Computed values

Calculations on Pt7Pd2Ca3 (R-3m) with DFT (r2SCAN) yield an energy above hull of 0.0 meV/atom, a cohesive energy of 5.34 eV/atom, a states at Fermi level of 0.50 per eV per atom, an unenhanced Sommerfeld coefficient of 14.2 mJ/(mol K²), a density of 12.84 g/cm³ and a formation energy with spin-orbit coupling of -0.800 eV/atom.